Computed values

CsCl-type HoZn | r²SCAN | states at the Fermi level 0.99 per eV per atom
BaSrZnTe3 (Pnma, no. 62) | r2SCAN+rVV10 | mean Bader charge (Ba) 1.41 e | mean Bader charge (Sr) 1.50 e | mean Bader charge (Zn) 0.56 e | mean Bader charge (Te) -1.16 e
CaNiF4 (C2/c, no. 15) | r2SCAN+U | mean Bader charge (Ca) 1.70 e | mean Bader charge (Ni) 1.50 e | mean Bader charge (F) -0.80 e
Ti2W (I4/mmm), (110) surface, 6.8 Å film | r²SCAN | computed band gap 0.0 eV
ZrSeTe (P21/m, no. 11), external pressure of 8 GPa | rev-vdW-DF2 | density of states within about 0.2 eV of the Fermi level 0.300 states/eV per atom
Ca3Au4Si2 (C2/m, no. 12) | r²SCAN | interband ε2 (0.5 eV) 62 | interband ε2 (0.75 eV) 45 | interband ε2 (1 eV) 41 | interband ε2 (1.25 eV) 28 | interband ε2 (1.5 eV) 18 | interband ε2 (2 eV) 13
TiAl (R-3m, no. 166) | r²SCAN (remark: the magnetic order is undecided) | net moment 0.4 μB per atom
ZrFe4Au (F-43m, no. 216), under biaxial strain of -0.5% in the (001) plane | MACE-MPA-0 (machine-learned potential) | lowest optical phonon at the zone centre (negative if imaginary) 97.72 cm⁻¹
RbTlRuBr6 (P312, no. 149) | r2SCAN+rVV10 | energy of formation -0.8 eV per atom
BaScPd2 (P4/mmm, no. 123) | r²SCAN | permittivity at 633 nm (ε1) -6.7 | permittivity at 633 nm (ε2) 15
AuAlSnTe4 (I-4, no. 82), temperature: 600, bands: hse06, carriers: holes, doping: 19 | AMSET without the carriers' screening of phonons (r2SCAN's bands fitted to HSE06's, with spin-orbit coupling) | Seebeck coefficient with 10¹⁹ holes per cm³ at 600 K by AMSET 243 μV/K
Tl2UTe3O12 (R-3m, no. 166) | r²SCAN | nearest neighbours (Te–O) 1.93 Å | nearest neighbours (U–O) 2.14 Å | nearest neighbours (Tl–O) 3.09 Å